Q: What does r2SCAN meta-GGA give for cubic RhGaGe (F-43m, no. 216)?
A: The energy above hull (E_hull) is 121 meV per atom, the crystal binding energy relative to isolated atoms is 4.43 eV per atom, the density of states at the Fermi level is 0.55 per eV per atom, the γ_bare is 3.93 mJ/(mol K²) and the density ρ is 8.07 g/cm³.

Task: estimate the r2SCAN meta-GGA result for trigonal GdLuCu2Ge2 (P3m1, no. 156).
Answer: energy above hull (E_hull) 0.0 meV per atom, crystal binding energy relative to isolated atoms 4.70 eV per atom, density of states at the Fermi level 0.15 per eV per atom, γ_bare 2.10 mJ/(mol K²) and density ρ 9.03 g/cm³

Task: estimate the r2SCAN+rVV10 result for monoclinic Sr6RhBi2 (P2_1/c, no. 14).
Answer: energy above hull (E_hull) 82 meV per atom, crystal binding energy relative to isolated atoms 3.14 eV per atom, density of states at the Fermi level 0.20 per eV per atom, γ_bare 4.32 mJ/(mol K²), density ρ 4.88 g/cm³ and formation energy per atom including spin-orbit coupling -0.623 eV per atom

Task: estimate the r2SCAN meta-GGA result for tetragonal Au2AgIn (I4/mmm, no. 139).
Answer: energy above hull (E_hull) 33 meV per atom, crystal binding energy relative to isolated atoms 3.17 eV per atom, density of states at the Fermi level 0.27 per eV per atom, γ_bare 2.52 mJ/(mol K²), density ρ 13.9 g/cm³ and formation energy per atom including spin-orbit coupling -0.143 eV per atom